Calculated properties

We ran PET-MAD-S 1.6+D3(BJ) (machine-learned potential) on CaMgO2 in Pmmn and found that its atomic volume is 11.4 A^3/atom.
When PrP3O9·3H2O in P-6 is calculated with r²SCAN shifted to the HSE06 gap, the refractive index perpendicular to the c axis at 589 nm is 1.57 and the index of refraction along c at a wavelength of 589 nm is 1.62.
When cubic GaIrTiMg in F-43m, no. 216 is calculated with r²SCAN, the max. phonon frequency is 378 cm^-1, the highest Γ-point LO phonon wavenumber is 342 cm^-1, the first moment of the normalized phonon density of states is 206 cm^-1, the Debye temperature θ_D from the average phonon frequency is 395 K, the largest frequency gap in the phonon band structure is 18 cm^-1 and the ZPVE is 38.3 meV per atom.
We ran HSE06 with spin–orbit coupling on BiInSeS2 in P21/m and found that its thermoelectric power of the undoped crystal at 900 K with density-of-states scattering is -701 μV K⁻¹.
When amorphous Ge14Sb6Te80 is calculated with r²SCAN with HSE06's shift (remark: a learned potential made the glass), the n (λ = 1550 nm) is 4.794.
We ran r²SCAN+rVV10 on Al2GeBr8 in C2/m and found that its average phonon frequency of the Al atoms is 336 cm^-1, its average phonon frequency of the Ge atoms is 108 cm^-1 and its average phonon frequency of the Br atoms is 100 cm^-1.
We ran r²SCAN on monoclinic TiHf2ScN4 in P2/m, no. 10 and found that its magnitude of e²qQ/h at the Ti site is 2.66 MHz and its highest NQR transition frequency for Ti is 0.557 MHz.
We ran SCAN+rVV10 on triclinic Hg2Cd4Mg2AsTe7 in P1, no. 1 (far pair) and found that its computed widest gap in the density of states around E_F is 0.826 eV and its computed energy of the lowest unoccupied state relative to the highest occupied state is 0.000 eV.
We ran r²SCAN+rVV10 on Rh(111) in contact with BiOCl(001) and found that its interface spacing is 2.44 Å.
Experimentally, SnBaS2 (P21/c) has a band gap of 2.4 eV (monoclinic). When monoclinic SnBaS2 in P2_1/c, no. 14 is calculated with optB86b-vdW, the computed bandgap is 1.73 eV.
We ran r²SCAN+rVV10 on a pair of Ga_In and In_Ga antisite defects in tetragonal ordered In0.5Ga0.5Sb in I-42d, no. 122 (charge: 0) and found that its antisite pair formation energy (nearby sites) is 0.11 eV.
When O on As's site in BaSr2As2 in P-3m1 is calculated with r²SCAN+rVV10 with HSE06 band edges, the FWHM at 300 K of the luminescence from hole capture by a centre of charge 0 is 0.40 eV.